r²SCAN+rVV10 with HSE06 band edges predicts that a Sb substitutional on Te (Sb_Te) in ScVTe2O8 (space group P21/c) (4e site at (0.21, 0.66, 0.07), most favorable growth conditions for the defect) has a charge-state +1 formation energy (EF at the VB maximum) of -0.12 eV and a charge-state -1 formation energy (EF at the VB maximum) of 2.89 eV.
r²SCAN with HSE06 band edges gives O on N's site in WN2 (space group Fd-3m) (in equilibrium with the phases into which the crystal would decompose) (remark: further charges may be stable) a charge-state +1 formation energy (EF at the VB maximum) of -1.31 eV and a charge-state 0 formation energy (EF at the VB maximum) of 0.06 eV.
r²SCAN with HSE06 band edges predicts that Mg on Al's site in Sr2AlNbO6 (space group Fm-3m) (in the growth that favours it most) (remark: further charges may be stable) has a charge-state -1 formation energy (EF at the VB maximum) of 2.11 eV.
r²SCAN with HSE06 band edges predicts that Cu on the Ge site (Cu_Ge) in wurtzite-stannite Cu2HgGeS4 (space group Pmn21) (at the defect's most favorable μ limit) has a charge-state -3 formation energy (EF at the VB maximum) of 4.84 eV.
r²SCAN with HSE06 band edges gives a H interstitial (H_i) in ordered ZnGeAs1.5P0.5 (space group C2) (at the defect's most favorable μ limit) a charge-state +1 formation energy (EF at the VB maximum) of 1.06 eV and a charge-state -1 formation energy (EF at the VB maximum) of 2.87 eV.
r²SCAN with HSE06 band edges gives a Cd substitutional on Ag (Cd_Ag) in SrAg2SiS4 (space group I222) (at the defect's most favorable μ limit) a charge-state +1 formation energy (EF at the VB maximum) of 0.60 eV and a charge-state -1 formation energy (EF at the VB maximum) of 2.84 eV.
r²SCAN with HSE06 band edges predicts that a H interstitial (H_i) in YWN3 (space group C2/c) (at the defect's most favorable μ limit) has a charge-state +1 formation energy (EF at the VB maximum) of -1.25 eV, a charge-state 0 formation energy (EF at the VB maximum) of 1.42 eV and a charge-state -1 formation energy (EF at the VB maximum) of 4.42 eV.
r²SCAN with HSE06 band edges predicts that a C substitutional on O (C_O) in anticotunnite lithia (at the defect's most favorable μ limit) (remark: further charges may be stable) has a charge-state +4 formation energy (EF at the VB maximum) of -4.22 eV, a charge-state +3 formation energy (EF at the VB maximum) of -2.26 eV, a charge-state +2 formation energy (EF at the VB maximum) of -0.97 eV, a charge-state +1 formation energy (EF at the VB maximum) of 1.96 eV, a charge-state 0 formation energy (EF at the VB maximum) of 3.67 eV and a charge-state -1 formation energy (EF at the VB maximum) of 7.40 eV.
r²SCAN with HSE06 band edges gives S on N's site in Hf3N4 (space group C2/m) (site 4i at 0.15 0 0.34, in the growth that favours it most) (remark: further charges may be stable) a charge-state +1 formation energy (EF at the VB maximum) of -0.03 eV and a charge-state 0 formation energy (EF at the VB maximum) of 1.85 eV.
r²SCAN with HSE06 band edges gives a native Bi interstitial (Bi_i) in CaBi2O4 (space group C2/c) (at the defect's most favorable μ limit) a charge-state +2 formation energy (EF at the VB maximum) of -1.08 eV, a charge-state 0 formation energy (EF at the VB maximum) of 3.67 eV, a charge-state -1 formation energy (EF at the VB maximum) of 5.83 eV, a charge-state -2 formation energy (EF at the VB maximum) of 9.05 eV and a charge-state -3 formation energy (EF at the VB maximum) of 12.14 eV.
r²SCAN with HSE06 band edges predicts that Ge vacancy in MgGeAs2 (space group I-42d) (in the growth that favours it most) (remark: further charges may be stable) has a charge-state -4 formation energy (EF at the VB maximum) of 7.90 eV.
r²SCAN with HSE06 band edges predicts that a native Be interstitial (Be_i) in BeCN2 (space group I-42d) (Δμ from equilibrium with the host's decomposition products) has a charge-state +2 formation energy (EF at the VB maximum) of -2.60 eV and a charge-state +1 formation energy (EF at the VB maximum) of 0.67 eV.
r²SCAN+rVV10 with HSE06 band edges gives a Zr substitutional on Er (Zr_Er) in double perovskite Cs2NaErCl6 (at the defect's most favorable μ limit) a charge-state +1 formation energy (EF at the VB maximum) of -3.99 eV, a charge-state 0 formation energy (EF at the VB maximum) of 0.14 eV, a charge-state -1 formation energy (EF at the VB maximum) of 5.74 eV and a charge-state -2 formation energy (EF at the VB maximum) of 12.66 eV.
r²SCAN+rVV10 with HSE06 band edges predicts that an In substitutional on Cd (In_Cd) in ordered Mg0.5Cd0.5Te (space group I-42d) (at the defect's most favorable μ limit) has a charge-state +1 formation energy (EF at the VB maximum) of -1.04 eV and a charge-state -1 formation energy (EF at the VB maximum) of 3.04 eV.
r²SCAN with HSE06 band edges gives a Mg substitutional on In (Mg_In) in ordered In0.75Ga0.25N (space group Cm) (lattice site 2a (0 0 0), host decomposition products as atomic reservoirs) a charge-state 0 formation energy (EF at the VB maximum) of 1.65 eV and a charge-state -1 formation energy (EF at the VB maximum) of 1.71 eV.
r²SCAN+rVV10 with HSE06 band edges gives a Mg substitutional on In (Mg_In) in AgCdInS3 (space group Cm) (at the defect's most favorable μ limit) (remark: further charges may be stable) a charge-state +1 formation energy (EF at the VB maximum) of 1.63 eV and a charge-state -1 formation energy (EF at the VB maximum) of 1.05 eV.